Calculated properties

| Compound | Case | Theory | Remark | Result |
|---|---|---|---|---|
| amorphous Si4O5N2 | O vacancy | HSE06 | this method missed its lab check in oxides; a learned potential made the glass; HSE06 spreads holes too much in silica; only 3 of 6 sites gave a value; often inside a band | standard deviation over sites of the vertical charge transition level above the VBM, charge -1 to -2 0.73 eV |
| amorphous Si3N4 | holes trapped by the film itself | HSE06 | this method missed its lab check in oxides; a learned potential made the glass; only 2 of 6 sites gave a value | standard deviation over sites of the vertical charge transition level above the VBM, charge +2 to +1 0.27 eV |
| amorphous hafnium-oxygen (33.3 at.% Hf and 66.7 at.% O) | substitutional S on the O site | HSE06 | this method missed its lab check; a learned potential made the glass; only 2 of 6 sites gave a value | standard deviation over sites of the vertical charge transition level above the VBM, charge +2 to +1 0.30 eV |
| amorphous La2Hf2O7 | Ti on Hf's site | HSE06 | this method missed its lab check; a learned potential made the glass; only 3 of 6 sites gave a value | standard deviation over sites of the vertical charge transition level above the VBM, charge -2 to -1 0.23 eV |
| amorphous aluminum-oxygen (40 at.% Al and 60 at.% O) | substitutional Tl on the Al site | HSE06 | this method missed its lab check; a learned potential made the glass; only 2 of 6 sites gave a value | standard deviation over sites of the vertical charge transition level above the VBM, charge +1 to 0 0.03 eV |
| amorphous indium-gallium-zinc-oxygen (14.3 at.% In, 14.3 at.% Ga, 14.3 at.% Zn and 57.1 at.% O) | Ni interstitial | HSE06 | this method missed its lab check; a learned potential made the glass | standard deviation over sites of the vertical charge transition level above the VBM, charge +3 to +2 0.27 eV; standard deviation over sites of the vertical charge transition level above the VBM, charge +1 to +2 0.30 eV |
| amorphous aluminum-nitrogen (50 at.% Al and 50 at.% N) | substitutional As on the Al site | HSE06 | this method missed its lab check in oxides; a learned potential made the glass; only 3 of 6 sites gave a value | standard deviation over sites of the vertical charge transition level above the VBM, charge 0 to +1 0.50 eV |
| amorphous tellurium-oxygen (33.3 at.% Te and 66.7 at.% O) | substitutional Cl on the O site | HSE06 | this method missed its lab check; a learned potential made the glass | standard deviation over sites of the vertical charge transition level above the VBM, charge 0 to +1 0.40 eV; standard deviation over sites of the vertical charge transition level above the VBM, charge 0 to -1 0.44 eV |
| amorphous zirconium-silicon-oxygen (16.7 at.% Zr, 16.7 at.% Si and 66.7 at.% O) | Cu interstitial | HSE06 | this method missed its lab check; a learned potential made the glass | standard deviation over sites of the vertical charge transition level above the VBM, charge +2 to +1 0.51 eV; standard deviation over sites of the vertical charge transition level above the VBM, charge +1 to +2 0.36 eV; standard deviation over sites of the vertical charge transition level above the VBM, charge 0 to +1 0.32 eV; standard deviation over sites of the vertical charge transition level above the VBM, charge -1 to 0 1.18 eV |
| amorphous lanthanum-oxygen (40 at.% La and 60 at.% O) | substitutional Ni on the La site | HSE06 | this method missed its lab check; a learned potential made the glass; often inside a band | standard deviation over sites of the vertical charge transition level above the VBM, charge -1 to -2 0.53 eV |
| amorphous Ge2As3Se5 | electrons trapped by the film itself | HSE06 | this method missed its lab check; a learned potential made the glass; only 3 of 6 sites gave a value | standard deviation over sites of the vertical charge transition level above the VBM, charge -2 to -1 0.12 eV |
| amorphous zirconium-oxygen (33.3 at.% Zr and 66.7 at.% O) | substitutional Rh on the Zr site | HSE06 | this method missed its lab check; a learned potential made the glass; often inside a band | standard deviation over sites of the vertical charge transition level above the VBM, charge -2 to -3 0.12 eV |